First-principles data

orthorhombic Ca4NF5 (Immm) / r2SCAN / shear modulus: 42.4 GPa / modulus of elasticity: 106 GPa / Poisson's ratio σ: 0.26 / theoretical density: 3.00 g/cm3 / hydrostatic bulk modulus: 72.1 GPa / AU: 0.46